{"compound": "IrSe6Ti2", "space_group": "No. 12", "method": "r2SCAN+rVV10", "mean interband ε2 from 800 to 2500 nm": 10}
{"compound": "Ga2La6Pt", "space_group": "No. 189", "method": "r2SCAN", "mean interband ε2 from 800 to 2500 nm": 55}
{"compound": "InZnZr", "space_group": "No. 12", "method": "r2SCAN", "mean interband ε2 from 800 to 2500 nm": 27}
{"compound": "MnRu3Ga2", "space_group": "Cmmm", "method": "r2SCAN", "mean interband ε2 from 800 to 2500 nm": 47}
{"compound": "BaIn2", "space_group": "No. 74", "method": "r2SCAN", "mean interband ε2 from 800 to 2500 nm": 25}
{"compound": "C2PSiTa4", "space_group": "No. 187", "method": "r2SCAN", "mean interband ε2 from 800 to 2500 nm": 34}
{"compound": "Pd3Ag4Au2", "space_group": "C2/m", "method": "r2SCAN", "mean interband ε2 from 800 to 2500 nm": 29}
{"compound": "NbAuAl", "space_group": "P-6m2", "method": "r2SCAN", "mean interband ε2 from 800 to 2500 nm": 32}
{"compound": "Hf2Sc", "space_group": "No. 15", "method": "r2SCAN", "mean interband ε2 from 800 to 2500 nm": 33}
{"compound": "Ti4AlGe6Si", "space_group": "I-4m2", "method": "r2SCAN", "mean interband ε2 from 800 to 2500 nm": 34}
{"compound": "C2GeInZr4", "space_group": "No. 187", "method": "r2SCAN", "mean interband ε2 from 800 to 2500 nm": 28}
{"compound": "Ga9Ru2Y3", "space_group": "No. 71", "method": "r2SCAN", "mean interband ε2 from 800 to 2500 nm": 32}